Calculated properties

Q: What does r²SCAN give for Ag4Sb (space group I4/m, no. 87)?
A: The interband ε2 (0.5 eV) is 36, the interband ε2 (0.75 eV) is 49, the interband ε2 (1 eV) is 43, the interband ε2 (1.25 eV) is 38, the interband ε2 (1.5 eV) is 28 and the interband ε2 (2 eV) is 22.

Task: estimate the r²SCAN result for GeTh2 (space group I4/mcm, no. 140).
Answer: interband ε2 (3 eV) 13 and interband ε2 (5 eV) 8.2